MnFe3Se4 (P-42m) | r2SCAN meta-GGA (remark: doubtful) | E_form: -0.4 eV per atom
Cu2Co3O4 (Pca21) | r2SCAN+U | E_form: -1.0 eV per atom
Ca8Ag2Bi (C2/m) | r2SCAN meta-GGA | E_form: -0.3 eV per atom
LaAuCu2 (Cmcm) | optB88-vdW (remark: doubtful: it includes the strain energy of another functional's geometry) | E_form: -0.4 eV per atom
As3Se4 (C2/m) | r2SCAN+rVV10 | E_form: 0.0 eV per atom
PbZn2STe2 (Imm2) | r2SCAN meta-GGA | E_form: -0.5 eV per atom
InGaSe2Te (Cm) | r2SCAN+D3(BJ) | E_form: -0.5 eV per atom
CsMn2PuCl8 (R-3) | r2SCAN+U+rVV10 | E_form: -1.9 eV per atom
Mn2Pd3Pt2 (C2/m) | r2SCAN meta-GGA | E_form: -0.4 eV per atom
C14H14N4O6 (P-1) | r2SCAN+rVV10 | E_form: -0.4 eV per atom
Ag2PbSeTe2 (Cmc21) | DFT-LDA (remark: doubtful: it includes the strain energy of another functional's geometry) | E_form: 0.0 eV per atom
GdMn0.5Ti0.5O3 (Pnma), random-alloy phase | r2SCAN+U | E_form: -3.3 eV per atom
Fr4Au4Se3S (Imm2) | DFT (PBEsol) | E_form: -0.7 eV per atom
Sb2AlP2As (P-3m1) | RPA@r2SCAN (remark: doubtful: it includes the strain energy of another functional's geometry) | E_form: 0.0 eV per atom
VCoP2 (Pmc21) | r2SCAN meta-GGA | E_form: -0.7 eV per atom
Pd3Se (Cmcm) | PET-MAD-S 1.6 (machine-learned potential) | E_form: -0.2 eV per atom
Cs2K3NpO6 (C2/m) | r2SCAN meta-GGA | E_form: -2.2 eV per atom
Ca3Au2AgTl3 (P-62m) | SG4 | E_form: -0.5 eV per atom
VRh5Pt6 (Immm) | r2SCAN meta-GGA | E_form: -0.2 eV per atom
K2TaSbO6 (R3) | r2SCAN meta-GGA | E_form: -2.3 eV per atom
Hg2SO4 (P2/c) | r2SCAN+rVV10 | E_form: -1.1 eV per atom; vs experiment: formation enthalpy -741.99 kJ/mol (298 K)
ScHf4Zr3N8 (R-3m) | r2SCAN meta-GGA | E_form: -2.0 eV per atom
Li2SrCr2Se5 (P3m1) | r2SCAN meta-GGA | E_form: -1.2 eV per atom
MgO (Fm-3m) | r2SCAN+rVV10 | E_form: -3.0 eV per atom; vs experiment: formation enthalpy -601.7 kJ/mol, or -3.1181 eV/atom (periclase, 298 K, coarse crystals)